DFT results

compound & symmetry & method & lowest optical phonon frequency ω_opt(Γ) in r2SCAN (< 0 if imaginary) [cm⁻¹] & r2SCAN wavenumber of the highest optical mode at Γ excluding the non-analytical term [cm⁻¹] & lowest cell-doubling phonon frequency (r2SCAN, negative if imaginary) [cm⁻¹] & wavenumber of the largest imaginary mode at the r²SCAN level (written as negative, 0 if absent) [cm⁻¹] & maximum phonon frequency (r2SCAN) [cm⁻¹] & mode-averaged phonon frequency ω_avg from the r2SCAN meta-GGA [cm⁻¹] \\
\hline
cotunnite-type strontium hydride & - & r2SCAN+rVV10, harmonic & 80 & 1094 & 56 & 0 & 1135 & 584 \\
orthorhombic nickel(II) sulfate & Cmcm & harmonic phonons (r2SCAN, with PBEsol+U's Born charges) & 164 & 1259 & 100 & 0 & 1268 & 507 \\
Cd6InSb4I3 & R3 & r2SCAN+rVV10, harmonic & 26 & 195 & 19 & 0 & 201 & 94 \\
orthorhombic CuSbS & Pmn21 & r2SCAN, harmonic & 64 & 306 & 12 & 0 & 307 & 148 \\